Calculated properties

Compound; Space group; Theory; Result
orthorhombic Sr6AsPSb2; Pmm2; PBEsol; "cell volume 338.9 Å³; number of atoms in the cell 10"
rhombohedral TiAlS3; R3m; r²SCAN+rVV10; "unit cell volume (hexagonal axes) 4351 Å³; number of atoms in the cell 240"
monoclinic Mo2WS3Se3; Cm; PBE+D3(BJ); "volume of the conventional unit cell 334.4 Å³; number of atoms in the cell 18"
orthorhombic GaNi5Fe2; Fmmm; r²SCAN; volume of the unit cell (32 atoms) 357.4 Å³
monoclinic YSbS3; P21/m; HSE06; "unit cell volume 230.5 Å³; number of formula units Z 2"
tetragonal HfGeTe; P4/nmm; r²SCAN+rVV10; "unit cell volume 126.8 Å³; number of atoms in the cell 6"
Li3As; Immm; r²SCAN; "cell volume V 114.0 Å³; number of formula units Z 2; volume per atom 14.25 Å³"
ZrHfCu; P4/nmm; r²SCAN; conventional cell volume (Z = 2) 113.2 Å³
orthorhombic PdI2O6; Pbca; BEEF-vdW; "unit-cell volume 636.8 Å³; number of atoms in the cell 36"
orthorhombic Mo3WTa4; Pmmm; PBEsol; "cell volume V 130.5 Å³; number of atoms in the cell 8; volume per atom 16.31 Å³"
rhombohedral HgSn3Se4; R-3m; r²SCAN; "unit cell volume (hexagonal axes) 631.2 Å³; number of atoms in the cell 24"
cubic Ir7Cr; Fm-3m; MS-PBEl; "cell volume V 440.4 Å³; number of atoms in the cell 32; volume per atom 13.76 Å³"